{"compound": "Y2Ni3Si2", "space_group": "C2/m", "method": "r2SCAN", "G [GPa]": 56.7, "Young's modulus [GPa]": 147, "Poisson ratio": 0.29, "density [g/cc]": 6.05, "B [GPa]": 118, "universal anisotropy": 0.77}
{"compound": "MgCo3B2", "space_group": "P6/mmm", "method": "r2SCAN", "G [GPa]": 126, "Young's modulus [GPa]": 317, "Poisson ratio": 0.26, "density [g/cc]": 6.22, "B [GPa]": 216, "universal anisotropy": 0.27}
{"compound": "rhombohedral CaBi2InO6", "space_group": "R3", "method": "r2SCAN", "G [GPa]": 39.8, "Young's modulus [GPa]": 107, "Poisson ratio": 0.35, "density [g/cc]": 7.51, "B [GPa]": 111, "universal anisotropy": 0.31}
{"compound": "tetragonal Cr3Ni12Al", "space_group": "P4/mmm", "method": "r2SCAN", "G [GPa]": 97.8, "Young's modulus [GPa]": 251, "Poisson ratio": 0.29, "density [g/cc]": 8.40, "B [GPa]": 195, "universal anisotropy": 1.3}
{"compound": "orthorhombic La2AlSi3", "space_group": "Imm2", "method": "r2SCAN", "G [GPa]": 50.1, "Young's modulus [GPa]": 124, "Poisson ratio": 0.24, "density [g/cc]": 4.80, "B [GPa]": 77.5, "universal anisotropy": 0.38}
{"compound": "tetragonal Ag2MnGeTe4", "space_group": "I-42m", "method": "r2SCAN+rVV10", "G [GPa]": 13.1, "Young's modulus [GPa]": 35.9, "Poisson ratio": 0.37, "density [g/cc]": 5.76, "B [GPa]": 46.1, "universal anisotropy": 0.83}
{"compound": "C8H10N14O4", "space_group": "P-1", "method": "r2SCAN+rVV10", "G [GPa]": 8.3, "Young's modulus [GPa]": 21.6, "Poisson ratio": 0.30, "density [g/cc]": 1.78, "B [GPa]": 16.4, "universal anisotropy": 4.2}
{"compound": "monoclinic MgMn4O8", "space_group": "Pc", "method": "r2SCAN+U", "G [GPa]": 57.5, "Young's modulus [GPa]": 151, "Poisson ratio": 0.31, "density [g/cc]": 4.31, "B [GPa]": 134, "universal anisotropy": 0.60}
{"compound": "orthorhombic TaV2C", "space_group": "Cmcm", "method": "r2SCAN", "G [GPa]": 164, "Young's modulus [GPa]": 410}
{"compound": "orthorhombic ScPd6Ga", "space_group": "Cmmm", "method": "r2SCAN", "G [GPa]": 37.0, "Young's modulus [GPa]": 103, "Poisson ratio": 0.39, "density [g/cc]": 10.3, "B [GPa]": 161, "universal anisotropy": 12}
{"compound": "monoclinic BiSb3S6", "space_group": "P21/m", "method": "r2SCAN+rVV10", "G [GPa]": 17.0, "Young's modulus [GPa]": 43.9, "Poisson ratio": 0.29, "density [g/cc]": 5.10, "B [GPa]": 31.8, "universal anisotropy": 1.8}
{"compound": "hexagonal CaCuGe", "space_group": "P-6m2", "method": "r2SCAN", "G [GPa]": 31, "Young's modulus [GPa]": 80}
{"compound": "rhombohedral Ba3LaYS6", "space_group": "R-3c", "method": "r2SCAN+rVV10", "G [GPa]": 29.7, "Young's modulus [GPa]": 74.4, "Poisson ratio": 0.25, "density [g/cc]": 4.43, "B [GPa]": 50.0, "universal anisotropy": 0.27}
{"compound": "cubic Sc3Ni6Al2", "space_group": "Im-3m", "method": "r2SCAN", "G [GPa]": 70.2, "Young's modulus [GPa]": 177, "Poisson ratio": 0.26, "density [g/cc]": 5.73, "B [GPa]": 124, "universal anisotropy": 0.47}
{"compound": "Ti2Pd3", "space_group": "Cmcm", "method": "r2SCAN", "G [GPa]": 41.9, "Young's modulus [GPa]": 116}
{"compound": "Sr2LaNbO6", "space_group": "C2/m", "method": "r2SCAN", "G [GPa]": 46.8, "Young's modulus [GPa]": 126, "Poisson ratio": 0.34, "density [g/cc]": 5.50, "B [GPa]": 131, "universal anisotropy": 2.1}
{"compound": "C5H8NO4Tl", "space_group": "P21", "method": "r2SCAN+rVV10", "G [GPa]": 9.1, "Young's modulus [GPa]": 23.9, "Poisson ratio": 0.31, "density [g/cc]": 3.21, "B [GPa]": 20.1, "universal anisotropy": 1.7}
{"compound": "hexagonal KTaO2", "space_group": "P63/mmc", "method": "r2SCAN", "G [GPa]": 104, "Young's modulus [GPa]": 258}
{"compound": "B35 FeGe", "method": "r2SCAN", "G [GPa]": 65, "Young's modulus [GPa]": 165}
{"compound": "CaBe4SiP2", "space_group": "R-3m", "method": "r2SCAN", "G [GPa]": 72, "Young's modulus [GPa]": 170}
{"compound": "triclinic AsTe", "space_group": "P-1", "method": "r2SCAN+rVV10", "G [GPa]": 9.6, "Young's modulus [GPa]": 24.5, "Poisson ratio": 0.27, "density [g/cc]": 5.39, "B [GPa]": 15.4, "universal anisotropy": 3.2}
{"compound": "Ca10Bi4O3", "space_group": "I4/mmm", "method": "r2SCAN+rVV10", "G [GPa]": 27, "Young's modulus [GPa]": 69}
{"compound": "tetragonal MgHgSn2As4", "space_group": "I-4", "method": "r2SCAN+rVV10", "G [GPa]": 25, "Young's modulus [GPa]": 64}
{"compound": "tetragonal NbIn2", "space_group": "P4/mmm", "method": "r2SCAN", "G [GPa]": 37.8, "Young's modulus [GPa]": 101, "Poisson ratio": 0.33, "density [g/cc]": 8.26, "B [GPa]": 99.8, "universal anisotropy": 5.8}
{"compound": "tetragonal TiMo8", "space_group": "I4/mmm", "method": "r2SCAN", "G [GPa]": 114, "Young's modulus [GPa]": 297, "Poisson ratio": 0.30, "density [g/cc]": 9.62, "B [GPa]": 252, "universal anisotropy": 0.28}
{"compound": "orthorhombic Ca5Al2Bi6", "space_group": "Pbam", "method": "r2SCAN+rVV10", "G [GPa]": 23.4, "Young's modulus [GPa]": 58.3, "Poisson ratio": 0.25, "density [g/cc]": 6.31, "B [GPa]": 38.1, "universal anisotropy": 0.07}
{"compound": "triclinic BaPdF5", "space_group": "P-1", "method": "r2SCAN", "G [GPa]": 17.5, "Young's modulus [GPa]": 46.3, "Poisson ratio": 0.32, "density [g/cc]": 5.42, "B [GPa]": 43.2, "universal anisotropy": 2.1}
{"compound": "rhombohedral YTi2Fe9", "space_group": "R-3m", "method": "r2SCAN", "G [GPa]": 85.0, "Young's modulus [GPa]": 212, "Poisson ratio": 0.25, "density [g/cc]": 6.83, "B [GPa]": 141, "universal anisotropy": 0.11}
{"compound": "Mn7Fe2Co3Ni6", "space_group": "P4/mmm", "method": "r2SCAN", "G [GPa]": 96, "Young's modulus [GPa]": 240}
{"compound": "Mn3O5F", "space_group": "C2/m", "method": "r2SCAN+U", "G [GPa]": 95.1, "Young's modulus [GPa]": 247, "Poisson ratio": 0.30, "density [g/cc]": 4.96, "B [GPa]": 203, "universal anisotropy": 1.6}
{"compound": "tetragonal CaPdPtAl2", "space_group": "P4/nmm", "method": "r2SCAN", "G [GPa]": 21.3, "Young's modulus [GPa]": 59.9, "Poisson ratio": 0.41, "density [g/cc]": 7.01, "B [GPa]": 104, "universal anisotropy": 1.2}
{"compound": "Pt9GaSn2", "space_group": "P4/mmm", "method": "r2SCAN", "G [GPa]": 71.4, "Young's modulus [GPa]": 194, "Poisson ratio": 0.36, "density [g/cc]": 18, "B [GPa]": 228, "universal anisotropy": 0.13}